Co8NbY3 (space group R3m) by DFT-r2SCAN → energy above hull 116 meV/atom, cohesive energy 4.74 eV/atom, states at Fermi level 0.84 per eV per atom, unenhanced Sommerfeld coefficient 23.9 mJ/(mol K²), density 7.83 g/cm³
Zr5Ga (space group Cmmm) by DFT-r2SCAN → energy above hull 70 meV/atom, cohesive energy 5.41 eV/atom, states at Fermi level 1.10 per eV per atom, unenhanced Sommerfeld coefficient 15.60 mJ/(mol K²), density 6.76 g/cm³
Zn3Au5Ag2 (space group C2/c) by DFT-r2SCAN → energy above hull 26 meV/atom, cohesive energy 2.88 eV/atom, states at Fermi level 0.25 per eV per atom, unenhanced Sommerfeld coefficient 5.9 mJ/(mol K²), density 13.94 g/cm³, formation energy with spin-orbit coupling -0.155 eV/atom
Sn8Mg3Sr3 (space group Immm) by DFT-r2SCAN → energy above hull 129 meV/atom, cohesive energy 2.96 eV/atom, states at Fermi level 0.40 per eV per atom, unenhanced Sommerfeld coefficient 13.2 mJ/(mol K²), density 5.22 g/cm³, formation energy with spin-orbit coupling -0.343 eV/atom
InCo5Mg2B2 (space group P4/mbm) by DFT-r2SCAN → energy above hull 76 meV/atom, cohesive energy 4.26 eV/atom, states at Fermi level 0.46 per eV per atom, unenhanced Sommerfeld coefficient 10.8 mJ/(mol K²), density 6.92 g/cm³
AlMn8Sc3 (space group P1) by DFT-r2SCAN → energy above hull 65 meV/atom, cohesive energy 3.57 eV/atom, states at Fermi level 0.89 per eV per atom, unenhanced Sommerfeld coefficient 25.1 mJ/(mol K²), density 5.04 g/cm³
MnP-type PdSi (space group Pnma) by r2SCAN, harmonic, at constant volume → harmonic heat capacity at 298 K by r2SCAN 45.4 J/(mol K)
Rh5Ru2V (space group Fmm2) by DFT-r2SCAN → energy above hull 52 meV/atom, cohesive energy 5.72 eV/atom, states at Fermi level 1.06 per eV per atom, unenhanced Sommerfeld coefficient 19.92 mJ/(mol K²), density 11.77 g/cm³
ordered Ba0.8Sr0.2Zn (space group P4/mmm) by DFT-r2SCAN → energy above hull 37 meV/atom, cohesive energy 1.89 eV/atom, states at Fermi level 0.70 per eV per atom, unenhanced Sommerfeld coefficient 3.32 mJ/(mol K²), density 4.85 g/cm³
Hf2MoMn3 (space group R-3m) by DFT-r2SCAN → energy above hull 65 meV/atom, cohesive energy 4.79 eV/atom, states at Fermi level 0.51 per eV per atom, unenhanced Sommerfeld coefficient 7.14 mJ/(mol K²), density 10.99 g/cm³, formation energy with spin-orbit coupling -0.125 eV/atom
Pd2V2Hf (space group Cmcm) by PBEsol+DMFT → electronic heat capacity coefficient γ 14.465 mJ/(mol K²)
Al3NiTi2 (space group R-3m) by PBEsol+DMFT → electronic heat capacity coefficient γ 18.012 mJ/(mol K²)
IrCoRu6 (space group Pm-3) by PBEsol+DMFT → electronic heat capacity coefficient γ 29.816 mJ/(mol K²)
GaZn2MgBa (space group Imm2) by DFT-r2SCAN → energy above hull 60 meV/atom, cohesive energy 2.17 eV/atom, states at Fermi level 0.53 per eV per atom, unenhanced Sommerfeld coefficient 6.25 mJ/(mol K²), density 5.07 g/cm³
Zr-doped Al2O3 glass (23 cation % Zr) by r2SCAN+rVV10 (remark: a learned potential made the glass) → vibrational entropy at 300 K 1.73 k_B per atom, zero-point energy 85.3 meV/atom
NiZrSc4 (space group P4/mmm) by DFT-r2SCAN → energy above hull 70 meV/atom, cohesive energy 4.52 eV/atom, states at Fermi level 1.15 per eV per atom, unenhanced Sommerfeld coefficient 16.26 mJ/(mol K²), density 4.20 g/cm³
MnCu3 (space group Pm-3m) by DFT-r2SCAN → specific heat at 300 K 0.401 J/(g K), electrons part of heat capacity 1.2 J/(mol K)
InAuLa (space group P-62m) by DFT-r2SCAN → energy above hull 0.0 meV/atom, cohesive energy 4.12 eV/atom, states at Fermi level 0.44 per eV per atom, unenhanced Sommerfeld coefficient 3.09 mJ/(mol K²), density 9.80 g/cm³, formation energy with spin-orbit coupling -0.889 eV/atom
GaGeSb (space group P-3m1) by r2SCAN+rVV10 → vibrational entropy (50 K) 16.8 J/(mol K), vibrational entropy (100 K) 42.0 J/(mol K), vibrational entropy (200 K) 82.8 J/(mol K), vibrational entropy (298 K) 110.1 J/(mol K), vibrational entropy (600 K) 160.8 J/(mol K), vibrational entropy (1000 K) 198.6 J/(mol K)
Cu6Sn5 co-doped with Ni (4 of 12 Cu sites) and Zn (5 of 10 Sn sites) by DFT-r2SCAN (remark: it fails the test of stability) → volume change on forming from the elements -0.57 %, heat of formation -0.0587 eV/atom, energy above competing phases 0.0943 eV/atom
Nb (space group Im-3m), +0.75% uniaxial strain along [001] by PBEsol+DMFT → electronic heat capacity coefficient γ 3.886 mJ/(mol K²) [experiment: unstrained Nb (bcc, Im-3m): Sommerfeld coefficient = 7.79 mJ/(mol K²)]
CrRh4Ge2 (space group R-3m) by DFT-r2SCAN → energy above hull 21 meV/atom, cohesive energy 5.15 eV/atom, states at Fermi level 0.28 per eV per atom, unenhanced Sommerfeld coefficient 4.62 mJ/(mol K²), density 9.95 g/cm³
VPSe (space group Immm) by PBEsol+DMFT → electronic heat capacity coefficient γ 9.936 mJ/(mol K²)
CrTiN (space group P4/nmm) by DFT-r2SCAN → energy above hull 58 meV/atom, cohesive energy 5.56 eV/atom, states at Fermi level 0.24 per eV per atom, unenhanced Sommerfeld coefficient 1.68 mJ/(mol K²), density 5.87 g/cm³